* rhombohedral InSnSbSe (R3m), electrons in the conduction band: r2SCAN + SOC (remark: The undoped crystal's own electrons and holes change the coefficient by 10 μV/K or more up to 10²⁰ per cm³ at 300 K, up to 10²⁰ at 600 K and up to 10²⁰ at 900 K, and the second set's often at heavier doping and lower temperature too. Those values, of which some even have their sign reversed, hang on the overlap, and on giving electrons and holes the same relaxation time. r2SCAN can close a real gap. HSE06 gives these bands no gap) Seebeck coefficient at 900 K (doping 1e+18 per cm³) 23 μV/K, Seebeck coefficient at 900 K (doping 1e+19 per cm³) 20 μV/K, Seebeck coefficient at 900 K (doping 1e+20 per cm³) -14 μV/K
* rhombohedral Ag3SeO3F3 (R3), mobile holes (h⁺): HSE06 + SOC Seebeck coefficient at 900 K (doping 1e+18 per cm³) -414 μV/K, Seebeck coefficient at 900 K (doping 1e+19 per cm³) 454 μV/K, Seebeck coefficient at 900 K (doping 1e+20 per cm³) 439 μV/K, Seebeck coefficient at 900 K (doping 1e+21 per cm³) 242 μV/K
* cubic Rb2SiF6 (Fm-3m), electrons in the conduction band: r2SCAN + SOC Seebeck coefficient at 900 K (doping 1e+18 per cm³) -557 μV/K, Seebeck coefficient at 900 K (doping 1e+19 per cm³) -360 μV/K, Seebeck coefficient at 900 K (doping 1e+20 per cm³) -174 μV/K
* In3AlN4 (Cm), electrons: HSE06 + SOC Seebeck coefficient at 900 K (doping 1e+18 per cm³) -395 μV/K, Seebeck coefficient at 900 K (doping 1e+19 per cm³) -207 μV/K, Seebeck coefficient at 900 K (doping 1e+20 per cm³) -73 μV/K
* monoclinic Ba3Ga2Sb4 (C2/m), electrons in the conduction band: r2SCAN + SOC (remark: The undoped crystal's own electrons and holes change the coefficient by 10 μV/K or more up to 10²⁰ per cm³ at 300 K, up to 10²⁰ at 600 K and up to 10²¹ at 900 K, and the second set's often at heavier doping and lower temperature too. Those values, of which some even have their sign reversed, hang on the overlap, and on giving electrons and holes the same relaxation time. r2SCAN can close a real gap. HSE06 gives these bands no gap) Seebeck coefficient at 900 K (doping 1e+18 per cm³) 2 μV/K, Seebeck coefficient at 900 K (doping 1e+19 per cm³) 1 μV/K, Seebeck coefficient at 900 K (doping 1e+20 per cm³) -4 μV/K, Seebeck coefficient at 900 K (doping 1e+21 per cm³) -25 μV/K
* rhombohedral ordered Hg0.2Cd0.8Se (R3m), electrons in the conduction band: HSE06 + SOC Seebeck coefficient at 900 K (doping 1e+18 per cm³) -335 μV/K, Seebeck coefficient at 900 K (doping 1e+19 per cm³) -159 μV/K
* monoclinic Na3SnSi3O9F (C2/m), electrons in the conduction band: HSE06 + SOC Seebeck coefficient at 900 K (doping 1e+18 per cm³) -552 μV/K, Seebeck coefficient at 900 K (doping 1e+19 per cm³) -355 μV/K, Seebeck coefficient at 900 K (doping 1e+20 per cm³) -170 μV/K
* β-SnS (Cmcm), electrons in the conduction band: HSE06 + SOC Seebeck coefficient at 900 K (doping 1e+18 per cm³) -167 μV/K, Seebeck coefficient at 900 K (doping 1e+19 per cm³) -310 μV/K, Seebeck coefficient at 900 K (doping 1e+20 per cm³) -156 μV/K
* tetragonal Dy2O2Te (I4/mmm), mobile holes (h⁺): HSE06 Seebeck coefficient at 900 K (doping 1e+18 per cm³) 720 μV/K, Seebeck coefficient at 900 K (doping 1e+19 per cm³) 522 μV/K, Seebeck coefficient at 900 K (doping 1e+20 per cm³) 324 μV/K, Seebeck coefficient at 900 K (doping 1e+21 per cm³) 135 μV/K
* orthorhombic KGaH4 (Pnma), mobile holes (h⁺): r2SCAN + SOC Seebeck coefficient at 900 K (doping 1e+18 per cm³) 815 μV/K, Seebeck coefficient at 900 K (doping 1e+19 per cm³) 617 μV/K, Seebeck coefficient at 900 K (doping 1e+20 per cm³) 419 μV/K, Seebeck coefficient at 900 K (doping 1e+21 per cm³) 224 μV/K
* monoclinic Sr6Te3SeS2 (C2/m), electrons in the conduction band: HSE06 + SOC Seebeck coefficient at 900 K (doping 1e+18 per cm³) -626 μV/K, Seebeck coefficient at 900 K (doping 1e+19 per cm³) -428 μV/K, Seebeck coefficient at 900 K (doping 1e+20 per cm³) -234 μV/K, Seebeck coefficient at 900 K (doping 1e+21 per cm³) -77 μV/K
* monoclinic Y2MgPdO6 (P21/c), electrons in the conduction band: HSE06 + SOC Seebeck coefficient at 900 K (doping 1e+18 per cm³) -802 μV/K, Seebeck coefficient at 900 K (doping 1e+19 per cm³) -603 μV/K, Seebeck coefficient at 900 K (doping 1e+20 per cm³) -405 μV/K, Seebeck coefficient at 900 K (doping 1e+21 per cm³) -209 μV/K
* orthorhombic IrSbS (Pca21), electrons in the conduction band: HSE06 + SOC Seebeck coefficient at 900 K (doping 1e+18 per cm³) -600 μV/K, Seebeck coefficient at 900 K (doping 1e+19 per cm³) -403 μV/K, Seebeck coefficient at 900 K (doping 1e+20 per cm³) -219 μV/K, Seebeck coefficient at 900 K (doping 1e+21 per cm³) -116 μV/K
* tetragonal RbNaO (P4/nmm), mobile holes (h⁺): r2SCAN + SOC Seebeck coefficient at 900 K (doping 1e+18 per cm³) 917 μV/K, Seebeck coefficient at 900 K (doping 1e+19 per cm³) 719 μV/K, Seebeck coefficient at 900 K (doping 1e+20 per cm³) 521 μV/K, Seebeck coefficient at 900 K (doping 1e+21 per cm³) 324 μV/K
* double perovskite Ba2YSbO6, mobile holes (h⁺): r2SCAN + SOC Seebeck coefficient at 900 K (doping 1e+18 per cm³) 846 μV/K, Seebeck coefficient at 900 K (doping 1e+19 per cm³) 648 μV/K, Seebeck coefficient at 900 K (doping 1e+20 per cm³) 450 μV/K, Seebeck coefficient at 900 K (doping 1e+21 per cm³) 251 μV/K
* CuP10 (P-1), holes: HSE06 + SOC Seebeck coefficient at 900 K (doping 1e+18 per cm³) 685 μV/K, Seebeck coefficient at 900 K (doping 1e+19 per cm³) 487 μV/K, Seebeck coefficient at 900 K (doping 1e+20 per cm³) 288 μV/K, Seebeck coefficient at 900 K (doping 1e+21 per cm³) 84 μV/K